r2SCAN shifted to the HSE06 gap predicts that Cm3SbO7 (Cmcm) has a refractive index at 589 nm (along a) of 2.10, a refractive index at 589 nm (along b) of 2.12 and a refractive index at 589 nm (along c) of 2.11. r2SCAN shifted to the HSE06 gap gives Ba3ZnPu2O9 (barium zinc plutonium oxide) (P-3m1) a refractive index at 589 nm (across c) of 2.19 and a refractive index at 589 nm (along c) of 2.23. r2SCAN shifted to the HSE06 gap gives Nb15MoO40F (C2) a refractive index at 589 nm (along b) of 2.20, a refractive index at 589 nm (at 16° from a) of 2.27 and a refractive index at 589 nm (at 40° from c) of 2.35. r2SCAN shifted to the HSE06 gap predicts that Ruddlesden–Popper Ba3Sn2O7 has a refractive index at 589 nm (across c) of 2.00 and a refractive index at 589 nm (along c) of 2.02.